Simulation summary

Crystal & Symmetry & System & Theory & Lattice thermal conductivity along the a axis within a single 100 nm grain [W m-1 K-1] & Intragrain lattice thermal conductivity along b for a grain size of 100 nm [W m-1 K-1] & Lattice contribution to the thermal conductivity along c within one grain of size 100 nm [W m-1 K-1] \\
\hline
CsEr6CI12 & R-3 & at 300 K & r²SCAN+rVV10 & 0.39 & 0.39 & 0.49 \\
orthorhombic K$_{2}$CoSe$_{2}$ & Ibam, orthorhombic & at T = 300 K & r²SCAN+rVV10 & 0.86 & 0.67 & 1.6 \\
BiInSe3 & R3m & at 300 K & r²SCAN+rVV10 & 1.0 & 1.0 & 0.27 \\
orthorhombic CdSeO$_{4}$ (cadmium selenate) & Pmn2$_{1}$, orthorhombic & at T = 300 K & r²SCAN & 1.3 & 1.4 & 1.5 \\
Ca2CuRuO6 & P21/c & at 600 K & r²SCAN & 2.2 & 2.2 & 2.3 \\
orthorhombic AgCrSnS$_{4}$ & Imma, orthorhombic & at T = 600 K & r²SCAN & 1.4 & 1.4 & 1.1 \\
tetragonal NbO(PO$_{4}$) (niobyl phosphate) & P4/n, tetragonal & at T = 300 K & r²SCAN & 7.9 & 7.9 & 4.7 \\
MgSiO3 post-perovskite & Cmcm & at 600 K & r²SCAN & 12 & 3.8 & 7.8 \\
SD-Li$_{2}$PO$_{2}$N & - & at T = 300 K & r²SCAN & 8.8 & 11 & 15 \\
tetragonal KNaLaNbO$_{5}$ & P4/nmm, tetragonal & at T = 300 K & r²SCAN & 2.5 & 2.5 & 1.6 \\
orthorhombic CaPdP$_{2}$O$_{7}$ & Imma, orthorhombic & at T = 300 K & r²SCAN & 3.2 & 2.5 & 3.0 \\
trigonal BiCrTeO$_{6}$ & P$\bar{3}$1c, trigonal & at T = 300 K & r²SCAN+U & 5.3 & 5.3 & 3.6 \\
Mg4CdSe5 & P3m1 & at 300 K & r²SCAN+rVV10 & 6.4 & 6.4 & 1.5 \\
MnPS3 & C2/m & at 300 K & r²SCAN+rVV10 & 4.2 & 4.0 & 1.2 \\
K2Mg2Si2O7 & P-31m & at 600 K & r²SCAN & 2.8 & 2.8 & 4.3 \\
tetragonal GeO$_{2}$ (germania) & I$\bar{4}$2d, tetragonal & at T = 600 K & r²SCAN & 3.8 & 3.8 & 2.6 \\